## half-Heusler TiIrSb, element: Sb
PBEsol, harmonic results
ratio of upper to lower edge frequency of the lowest phonon band gap (PBEsol, 1 if no gap): 1.1
phonon zero-point energy (ZPE) with the PBEsol functional: 33.6 meV per atom
vibrational entropy at 298 K (PBEsol): 94.5 J/(mol K)
PBEsol antimony phonon band center: 165 cm⁻¹
average force constant of the Sb atoms from DFT-PBEsol: 216 N/m
Sb RMS thermal displacement per Cartesian direction at 0 K from PBEsol: 0.0314 Å

## TaRhGe (space group No. 62), element: Ge
PBEsol, harmonic results
ratio of upper to lower edge frequency of the lowest phonon band gap (PBEsol, 1 if no gap): 1.08
phonon zero-point energy (ZPE) with the PBEsol functional: 32.7 meV per atom
vibrational entropy at 298 K (PBEsol): 97.2 J/(mol K)
PBEsol germanium phonon band center: 228 cm⁻¹
average force constant of the Ge atoms from DFT-PBEsol: 244 N/m
Ge RMS thermal displacement per Cartesian direction at 0 K from PBEsol: 0.035 Å